Simulation summary

MgNi15Si8O32 [C2/m] was studied in r2SCAN+U (remark: the magnetic order is undecided), where its total spin moment equals 2.00 μB/formula unit.

Within r2SCAN+U, Fe2O(PO4) [Pnma] is found to have a total spin moment of 0.00 μB/formula unit.

W31Sr [Fm-3m, #225] was studied in DFT-r2SCAN, where its total spin moment equals 0.00 μB/formula unit.

Within r2SCAN+U, MoFeO4Br [Imm2, #44] is found to have a total spin moment of 0.00 μB/formula unit.

Within MN12-SX, FeCrNa6Si2C2O14 [Pm, #6] (remark: not the ground state) is found to have a total spin moment of 8.00 μB/formula unit.

Within r2SCAN+D4, AuPtSbTe3 [P3m1, #156] is found to have a total spin moment of 0.00 μB/formula unit.

Within DFT-r2SCAN, Bi4GdO8 [Cm, #8] is found to have a total spin moment of 0.00 μB/formula unit.

Within DFT-r2SCAN, NaRhS2 [R3m] is found to have a total spin moment of 0.00 μB/formula unit.